NaCa₂IO₆ (space group P2₁/c) was studied in PBE, where its ρ_calc equals 4.08 g/cc, its decomposition energy ΔEd (compound minus competing phases) equals -155 meV/atom and its atomization energy per atom equals 4.27 eV atom⁻¹.
Au₄P₂S₆ (space group P-1) was studied in PBE, where its ρ_calc equals 5.05 g/cc, its decomposition energy ΔEd (compound minus competing phases) equals 27 meV/atom and its atomization energy per atom equals 3.26 eV atom⁻¹.
Within r2SCAN, ZrTiNi₂P₂ (zirconium titanium nickel phosphide) (space group P2₁/m) is found to have a ρ_calc of 6.66 g/cc, a decomposition energy ΔEd (compound minus competing phases) of 45 meV/atom, an atomization energy per atom of 5.56 eV atom⁻¹ and a density of states at the Fermi level of 0.51 per eV per atom.
Within r2SCAN, intermetallic YPtSn (space group P-62m) is found to have a ρ_calc of 10.29 g/cc and a density of states at the Fermi level of 0.29 per eV per atom.